DFT results

Calculations on Sc7AsS5 (#63) with r²SCAN yield a DOS(EF) of 0.50 per eV per atom. With r2SCAN with HSE06 band edges, we obtain for lithium on the strontium site (Li(Sr)) in Ba6SrZr(BO3)6 (#148) (growth conditions giving the lowest defect formation energy) (remark: further charges may be stable) an E_f(q = 0, EF = E_VBM) of 2.08 eV and an E_f(q = -1, EF = E_VBM) of 3.60 eV. With r2SCAN+DMFT at 600 K with a fixed double counting, paramagnetic, we obtain for the Mn-Os compound MnOs (#221) (double counting: fixed, bands: r2scan, kelvin: 600) a calculated paramagnetic-phase band gap from dynamical mean-field theory of 0.0 eV, a largest dynamically screened local magnetic moment along a single axis in the paramagnetic phase (DMFT) of 2.51 μ_B and a largest equal-time local moment ⟨m_z²⟩^(1/2) from dynamical mean-field theory (DMFT) of 2.94 μ_B. Calculations on Ba3Sc(CO3)F7 (#63) with r2SCAN's bands fitted to HSE06's (with spin-orbit coupling) yield an energy gap Eg of the band structure used, at the HSE06+SOC level of 7.15 eV. Calculations on the 193Ir Mössbauer spectrum of Co3Ir (P63/mmc) with r²SCAN yield a δ(Ir) relative to metallic Ir of 0.65 mm/s. With r2SCAN shifted to the HSE06 gap, we obtain for MgS (magnesium monosulfide) (#160) a photon energy hν at the 1 per micron onset of direct absorption of 4.56 eV, a calculated excess of the optical onset over the energy gap of 0.03 eV, a photon energy hν at the 10 per micron onset of direct absorption of 5.47 eV, an α_dir(589 nm) of 0.00 per μm and an ideal PCE at 0.5 μm absorber thickness (direct transitions only) of 0.0 %. With HSE06, we obtain for a (102)-oriented chalcopyrite copper thiogallate surface (#122) (CuGaS2-terminated, with CuGaS2 beneath, from the bulk band edges) a surface EA of 3.8 eV. With r2SCAN+rVV10, we obtain for the 121Sb Mössbauer resonance in C3H9Cl4SSb (#15) a Sb isomer shift relative to InSb of -7.78 mm/s, an eQV_zz(Sb) of 7.69 mm/s, an electric field gradient Vzz at Sb of -17.5 ×10²¹ V/m² and an EFG asymmetry parameter η at the Sb site of 0.22. With r²SCAN, we obtain for the Mo-Fe-Pt compound MoFePt4 (#12) a 4d-projected local density of states at the Fermi level per eV per molybdenum atom of 0.83, a 3d-projected local density of states at the Fermi level per eV per iron atom of 0.60 and a 5d-projected local density of states at the Fermi level per eV per platinum atom of 0.35. Calculations on ordered Al0.5In1.5SSe2 (#8) with HSE06 yield a calculated E_gap of 2.3 eV. With HSE06, we obtain for chalcopyrite CdSiAs2 (I-42d) (-1% biaxial strain in the (100) plane) a lowest zone-center optical phonon frequency (negative if imaginary) of 51.01 cm^-1. With r2SCAN+rVV10 with HSE06 band edges, we obtain for a substitutional germanium impurity (Ge(P)) in fibrous red elemental phosphorus (2i site at (0.29, 0.37, 0.33), under the growth conditions most favorable for the defect) an E_f(q = +1, EF = E_VBM) of 0.42 eV, an E_f(q = 0, EF = E_VBM) of 0.86 eV and an E_f(q = -1, EF = E_VBM) of 1.96 eV. Calculations on copper scandium selenide (CuScSe2) (#156) with r²SCAN yield a lowest zone-center optical phonon frequency (negative if imaginary) of 80.04 cm^-1. Calculations on the Gd-Ag-Al compound Gd3Ag2Al7 (#166) with r²SCAN yield an unscreened intraband plasma energy of 3.71 eV, a lowest principal unscreened plasma frequency of 3.28 eV, a lowest plasmon energy ħω_pl of 14.00 eV, a solar absorptance of an opaque sample of 42 %, a light transmittance τv of a 10 nm layer of 18 % and a width of the energy range where the principal components of Re ε differ in sign of 0.00 eV. With r2SCAN shifted to the HSE06 gap, we obtain for niobium nickel antimonide (Nb3Ni5Sb5) (#5) a calculated excess of the optical onset over the energy gap of 0.47 eV, a photon energy hν at the 10 per micron onset of direct absorption of 1.47 eV, an α_dir(589 nm) of 49 per μm and an ideal PCE at 0.5 μm absorber thickness (direct transitions only) of 16.3 %. Calculations on the Y-Rh-In compound Y2RhIn8 (#123) with r²SCAN yield an ε2^inter(3 eV) of 12 and an ε2^inter(5 eV) of 7.1. With r²SCAN, we obtain for CrNi14Cu (P4/mmm) a plasma energy of 4.42 eV, a √⟨v_F²⟩ of 2.68 ×10⁵ m/s, a ρ0λ product of 8.74 ×10⁻¹⁶ Ω m², a lowest free-carrier plasma energy of 3.90 eV, a maximum plasma frequency of 4.66 eV and a resistivity–mean free path product along the best axis of 8.21 ×10⁻¹⁶ Ω m². With HSE12, we obtain for Cu2Sb-type manganese aluminum germanide (biaxially strained by -1% in the (110) plane) (remark: doubtful) a strain energy per atom of 2.073 meV atom⁻¹ and an average in-plane stress (tensile positive) of -1.967 GPa. Calculations on TeSe2O6 (#4) with r2SCAN+rVV10 yield a bulk modulus B of 31 GPa. With r²SCAN, we obtain for the Ni-Cu-Al compound Ni3Cu2Al2 (#12) a perceptual lightness L* of 82, an a* of 1, a b* value of 8 and a CIELAB chroma of 8. Calculations on a sulfur-on-indium antisite (S(In)) in In2Se2S (#12) (4i site at (0.12, 0, 0.44), under the growth conditions most favorable for the defect) with r2SCAN+rVV10 with HSE06 band edges (remark: The perfect crystal gains by a distortion that a defect or a carrier set off in another calculation, so it is probably unstable at 0 K, and these numbers are for the undistorted form) yield a formation energy with the Fermi level at midgap of 1.39 eV. With r²SCAN, we obtain for the Hf-Ti-Mo-Ni compound HfTiMoNi (#99) a shear elastic modulus of 53.3 GPa, an E of 144 GPa, a Poisson coefficient of 0.35, a ρ of 10 g/cc, a bulk modulus (K) of 164 GPa and a Ranganathan–Ostoja-Starzewski anisotropy index of 0.35. With r2SCAN with HSE06 band edges, we obtain for lithium on the magnesium site (Li(Mg)) in magnesium niobium nitride (Mg2NbN3) (#15) (growth conditions giving the lowest defect formation energy) an E_f(q = 0, EF = E_VBM) of 2.08 eV and an E_f(q = -1, EF = E_VBM) of 2.10 eV. Calculations on zirconium palladium indium antimonide (Zr2Pd2InSb) (#122) with r²SCAN yield a me* of 0.62 m_0. Calculations on Ba3GdLuS6 (R-3c) with r2SCAN+rVV10 yield a minimum Lu–S interatomic distance of 2.65 Å, a minimum Gd–S interatomic distance of 2.80 Å and a minimum Ba–S interatomic distance of 3.14 Å. With SevenNet-l3i5 (machine-learned potential), we obtain for the Hf-Ni-Cu compound Hf3Ni2Cu (#123) a bulk modulus B of 156 GPa. With r²SCAN, we obtain for zinc indium aluminum oxide (Zn4InAlO7) (#194) (ε_[1-100] = -2.4%, uniaxial) a harmonic mean of the directional hole effective masses of 1.350 m_0, a strain energy per atom of 3.148 meV atom⁻¹ and a σ (uniaxial, tension positive) of -3.541 GPa. Calculations on sodium neodymium copper sulfide (NaNd2CuS4) (#63) with r²SCAN yield an a-axis hole effective mass of 0.49 m_0, a mh* along c of 1.7 m_0 and a hole effective mass along the b axis of 11 m_0. Calculations on scandium iridium germanide (Sc2IrGe2) (#12) with r²SCAN yield an E_form of -1.0 eV/atom. With r2SCAN+U, we obtain for CaLaFeCrO6 (Pc) a hole effective mass along the b axis of 3.7 m_0, a hole effective mass mh* at 12° from [100] of 4.2 m_0 and a hole effective mass at 12° from the normal to the ab plane of 7.8 m_0. With HSE06 + SOC, we obtain for positive charge carriers (holes) in ordered Cs0.5Li0.5NH2 (#180) (remark: The holes are so heavy that they may hop rather than move in bands, which the calculation assumes) a maximum PF/τ at 300 K of 11 ×10¹⁰ W/(m K² s), a maximum PF/τ at 600 K of 11 ×10¹⁰ W/(m K² s) and a maximum PF/τ at 900 K of 10 ×10¹⁰ W/(m K² s). With r2SCAN + SOC, we obtain for MoSb2O6 (#2) a thermoelectric power of the undoped crystal along its lowest-resistivity direction at 900 K of -301 uV/K, an intrinsic thermopower along the second most conductive direction at 900 K of -636 uV/K and an undoped Seebeck coefficient along the third-best conducting direction at 900 K of 538 uV/K.